Q: What does Boltzmann equation in PET-MAD, on a structure that the potential relaxed and DFT didn't give for calcium stannate (Cmcm, #63) (temperature: 300)?
A: The MLIP-BTE ⟨κ<sub>lat</sub>⟩ at room temperature is 13.31 W/m-K, the κ<sub>ph</sub> at room temperature along the most thermally conductive direction, from the BTE using a machine learning potential (MLP) is 18.54 W/m-K, the lowest directional lattice thermal conductivity at room temperature from the Boltzmann transport equation with a machine-learning interatomic potential is 8.91 W/m-K, the ratio of maximum to minimum directional lattice thermal conductivity at room temperature from the Boltzmann transport equation with a machine learning interatomic potential is 2.08, the average lattice thermal conductivity without isotope scattering at room temperature from the Boltzmann transport equation with a machine-learned interatomic potential is 13.57 W/m-K and the MLIP-BTE average phonon linewidth normalized by frequency at room temperature is 1.45 %.
In experiments on CaSnO3 (Pnma), the thermal conductivity is 0.0333 W/(cm K) (ceramic, 338.6 K, sample density 5.08 g/cm3, water absorption 0.57%, longitudinal heat flow).

Q: What does Boltzmann equation in PET-MAD, on a structure that the potential relaxed and DFT didn't give for ZnBe4Te5 (R3m) (temperature: 300)?
A: The MLIP-BTE ⟨κ<sub>lat</sub>⟩ at room temperature is 24.03 W/m-K, the average lattice thermal conductivity without isotope scattering at room temperature from the Boltzmann transport equation with a machine-learned interatomic potential is 29.65 W/m-K, the MLIP-BTE average phonon linewidth normalized by frequency at room temperature is 0.50 %, the ratio of coherences' conductivity κ<sub>C</sub> to total lattice thermal conductivity at room temperature (Boltzmann equation, machine-learned force field) is 2.15 %, the proportion of heat-carrying phonon scattering due to 4-phonon interactions at room temperature (Peierls-Boltzmann equation, machine-learning force field) is 11.3 % and the phonon MFP at 50% of cumulative κ<sub>L</sub> at room temperature from the Boltzmann transport equation with an MLIP is 95.2 nm.